DFT results

tetragonal Mn2N (P4_2/mnm, #136)
functional: r2SCAN
net moment: 0.0 μB/atom

orthorhombic B4MoTc (Pmmn, #59), (111) slab
functional: r2SCAN
surface energy: 3.2 J/m2

monoclinic Cu2GeHgS3Se (Cm, #8), (110) slab, terminated by half a layer of Hg over Se, from the bulk band edges
functional: r2SCAN
surface ionization energy: 4.8 eV

NiTa2F12 (P-1)
functional: r2SCAN
calculated band gap: 3.5 eV